First-principles data

Calculations on Sn2ZrTiO6 (tin zirconium titanium oxide) (space group P4/mmm, tetragonal) with PBE yield a unit cell volume (10 atoms) of 134.8 Å³.
Calculations on C8H6BrIN2O3 (space group P-1, triclinic) with r2SCAN+rVV10 yield a unit cell volume of 514.1 Å³ and a number of formula units Z of 2.
Calculations on SnCu4SiSe2Te4 (space group Cm, monoclinic) with AM05 yield a unit cell volume of 619.5 Å³, a number of formula units Z of 2 and a volume per atom of 25.81 Å³.
With SevenNet-l3i5+D3(BJ) (machine-learned potential), we obtain for MgHgZn3S5 (magnesium mercury zinc sulfide) (space group R3m, rhombohedral) a unit cell volume (hexagonal axes) of 637.9 Å³, a number of atoms in the cell of 30 and a volume per atom of 21.26 Å³.